crystal; symmetry; functional; remark; result
CrTiMo2N4; No. 10; DFT (PBEsol); -; total magnetic moment 0.00 μB per formula unit
Li5SbO5; No. 12; PBE0; -; net moment per formula unit 0.00 μB
Al2Zn5S8; No. 119; DFT (r2SCAN); -; net moment per formula unit 0.00 μB
Sn2CuCo5; No. 25; DFT-LDA; another spin order may be lower; magnetic moment 4.43 μB/formula unit
Ga4Y4Ba; No. 59; r2SCAN+rVV10; the magnetic order is undecided; net moment 0.91 μB per formula unit
Lu2Nb2O7; Fd-3m; DFT (r2SCAN); -; total spin moment per formula unit 0.00 μB
Ta2W2C3; R-3m; DFT (r2SCAN); -; net moment 0.00 μB/formula unit
lithium zirconium nitride; No. 164; rev-vdW-DF2; -; net moment per formula unit 0.00 μB
BiAuBa; No. 194; r2SCAN+rVV10; -; magnetic moment 0.00 μB/formula unit
Ti6V6Cr2Cu; Fmmm; DFT (PBEsol); another spin order may be lower; total magnetic moment 1.25 μB per formula unit
L12 Pt3Fe; No. 221; rVV10; not the ground state; magnetic moment 4.21 μB/formula unit
TlTa4Te2; No. 139; DFT (r2SCAN); -; net moment 0.00 μB per formula unit
ScGe3; No. 63; DFT-LDA; -; total spin moment 0.00 μB/formula unit
Ca4Sb2Se3Cl2; No. 166; optB86b-vdW; -; total magnetic moment 0.00 μB per formula unit
Ag2Hf3O7; P63; hybrid DFT (HSE06); -; net moment per formula unit 0.00 μB
Ni8CuAg; P4/m; DFT (r2SCAN); another spin order may be lower; total magnetic moment per formula unit 5.41 μB
CaBa5; No. 12; DFT (r2SCAN); -; magnetic moment 0.10 μB/formula unit
CsK2MnSe4; I-42m; RS-DDH; another spin order may be lower; net magnetic moment per formula unit 2.0 μB
Be13YNaSe15; No. 188; hybrid DFT (HSE06); -; net moment 0.00 μB/formula unit
MnCoPtNi; Pmm2; DFT-LDA; another spin order may be lower; total spin moment 5.63 μB/formula unit
Au6AgBa2; No. 5; DFT (r2SCAN); -; total magnetic moment 0.00 μB/formula unit
Ag2EuSiSe4; I222; r2SCAN+rVV10; the magnetic order is undecided; magnetic moment 0.00 μB per formula unit
triclinic perovskite bismuth nickelate; -; r2SCAN+U; -; net moment per formula unit 0.00 μB
VLi3S4; No. 31; DFT (r2SCAN); -; net magnetic moment per formula unit 0.00 μB
IrTi; No. 65; DFT (r2SCAN); -; magnetic moment 0.00 μB/formula unit
NiCoFe2; No. 123; BLYP; -; net magnetic moment 7.62 μB per formula unit
AlLiKRbF6; No. 216; DFT (PBE); -; net magnetic moment 0.00 μB per formula unit
CrS; C2/c; OFR2; in its own antiferromagnetic order; total spin moment 0.00 μB per formula unit
PaSn4; P4/mmm; DFT (PBEsol); -; total spin moment 0.00 μB/formula unit
Fe2RuZr3; No. 123; hybrid DFT (HSE06); another spin order may be lower; total spin moment per formula unit 1.90 μB
Ag2Sb2MnTe6; No. 12; DFT (PBEsol); another spin order may be lower; total magnetic moment per formula unit 3.44 μB
CaTe3; No. 229; DFT (r2SCAN); -; magnetic moment per formula unit 0.00 μB